Ba2TlO3F [P4/nmm] / DFT (r2SCAN) / unit-cell volume 257.9 Å³ / number of atoms in the cell 14
Sr2TiOsO6 [Fm-3m] / hybrid DFT (HSE06) / unit-cell volume 477.1 Å³ / number of atoms in the cell 40
Ca2AuIn3 [Cm] / DFT (r2SCAN) / unit-cell volume (12 atoms) 306.1 Å³
SrCa2Zn4 [Immm] / DFT (r2SCAN) / unit-cell volume 360.5 Å³ / number of atoms in the cell 14
TeSeO4 [Pbam] / HSE06+D3 / unit-cell volume (24 atoms) 353.0 Å³
ordered In0.5Al0.5Se [Pnma] / rev-vdW-DF2 / unit-cell volume 436.2 Å³ / number of atoms in the cell 16
TlIn7Te8Se4 [P1] / DFT (r2SCAN) / unit-cell volume 706.8 Å³ / number of atoms in the cell 20
GdCo4P12 [Im-3] / PBE+U / unit-cell volume (34 atoms) 475.0 Å³
K3Nb2AsSe11 [Cc] / SCAN / unit-cell volume 1933 Å³ / number of formula units Z 4
CrAl [Pm-3m] / hybrid DFT (HSE06) (remark: not the ground state) / unit-cell volume (Z = 1) 28.50 Å³ / volume per atom 14.25 Å³
V2Cu2C [R-3m] / PET-OMat-S (machine-learned potential) / unit-cell volume (hexagonal axes, Z = 3) 177.0 Å³
BaSi2O2N2 [P21/c] / DFT (r2SCAN) / unit-cell volume 382.5 Å³ / number of atoms in the cell 28 / volume per atom 13.66 Å³
VAu [P4/nmm] / BEEF-vdW (remark: doubtful) / unit-cell volume (Z = 2) 64.21 Å³ / volume per atom 16.05 Å³
NbCo2 [Fd-3m] / DFT (PBEsol) / unit-cell volume 292.5 Å³ / number of formula units Z 8
wurtzite boron monophosphide / DFT (PBEsol) / unit-cell volume 46.30 Å³ / number of formula units Z 2
CoCuAl [I4mm] / MACE-MPA-0 (machine-learned potential) / unit-cell volume (6 atoms) 70.91 Å³
InAl6Sb3As4 [C2/m] / hybrid DFT (HSE06) / unit-cell volume 587.4 Å³ / number of atoms in the cell 28
ordered Ba0.5Ca0.5Te [P4/mmm] / PET-OMat-S (machine-learned potential) / unit-cell volume 157.2 Å³ / number of atoms in the cell 4
HfTaS2Se2 [Cm] / optB88-vdW / unit-cell volume 266.1 Å³ / number of formula units Z 2
RhRu4Ni3 [P2/m] / DFT (PBEsol) / unit-cell volume (Z = 1) 99.48 Å³
HfWGeSi3 [P4mm] / WC / unit-cell volume (6 atoms) 90.10 Å³
ordered In0.75Ga0.25P0.75Sb0.25 [Pm] / AM05 / unit-cell volume (8 atoms) 210.4 Å³
Ti3Ta2Nb3C4 [P3m1] / PET-OMAD-S (machine-learned potential) / unit-cell volume (12 atoms) 160.6 Å³ / volume per atom 13.38 Å³
ScPb2TaO6 [P21/c] / MACE-MPA-0+D3(BJ) (machine-learned potential) / unit-cell volume 270.2 Å³ / number of formula units Z 2 / volume per atom 13.51 Å³
Mg3ZnS4 [P-43m] / hybrid DFT (HSE06) / unit-cell volume (8 atoms) 176.0 Å³
Mn3O5 [P2/m] / r2SCAN+U / unit-cell volume (8 atoms) 85.60 Å³ / volume per atom 10.70 Å³
GaAlB3N5 [R3m] / SevenNet-l3i5 (machine-learned potential) / unit-cell volume (hexagonal axes) 238.2 Å³ / number of atoms in the cell 30 / volume per atom 7.941 Å³
orthorhombic perovskite barium metatitanate / DFT (PBEsol) / unit-cell volume 126.8 Å³ / number of formula units Z 2 / volume per atom 12.68 Å³
zircon terbium orthovanadate / r2SCAN+D3 / unit-cell volume (Z = 4) 319.7 Å³ / volume per atom 13.32 Å³
MnCo4Ga3 [Pmmm] / PET-OMat-S (machine-learned potential) / unit-cell volume (8 atoms) 95.24 Å³
MgCoCl4·8H2O [P-1] / r2SCAN+U+rVV10 / unit-cell volume (30 atoms) 306.0 Å³
ordered Cd0.25Mg0.75Se0.25Te0.75 [Amm2] / mBEEF / unit-cell volume (16 atoms) 517.6 Å³